DFT results

r2SCAN+rVV10 gives monoclinic Ag$_2$TeSe$_2$ [C2/m] a total DOS at the Fermi energy calculated with SOC of 0.20 per eV per atom.